When MgTm$_{2}$Ge$_{2}$ (P4/mbm) is calculated with r2SCAN, the hyperbolic bandwidth is 0.00 eV, the C* is 2, the lightness in CIE L*a*b* colour space is 75, the color coordinate a* is -2, the yellowness (b*) is 1 and the minimum plasma frequency over polarization directions is 2.50 eV.